Computed values

## Ca<sub>3</sub>Ru<sub>2</sub>NiO<sub>9</sub> (space group Cmcm)
PBE+U results
cell volume (Z = 4): 721.8 Å³

## Ti<sub>3</sub>Nb<sub>2</sub>Mn<sub>5</sub> (space group P4/mmm)
r2SCAN results
cell volume: 139.0 Å³
number of formula units Z: 1
volume per atom: 13.90 Å³

## IrAgCu<sub>3</sub> (space group Cm)
PET-OMAD-S (machine-learned potential) results
cell volume (10 atoms): 131.4 Å³

## TiPtCu2 (space group P4/mmm)
PBEsol results
cell volume: 53.70 Å³
number of formula units Z: 1

## Rh<sub>4</sub>NiPt<sub>3</sub>Ge<sub>4</sub> (space group P-43m)
HSE06 results
cell volume (12 atoms): 184.3 Å³

## Ti<sub>3</sub>S (space group Cmcm)
LDA results
cell volume (Z = 4): 227.7 Å³

## Bi<sub>2</sub>ScAlO<sub>6</sub> (space group P4/mmm)
MACE-MPA-0 (machine-learned potential) results
cell volume (10 atoms): 123.6 Å³
volume per atom: 12.36 Å³

## Pb<sub>4</sub>Hf<sub>3</sub>TeO<sub>13</sub> (space group R3m)
HSE06 results
cell volume (hexagonal axes, 63 atoms): 920.4 Å³
volume per atom: 14.61 Å³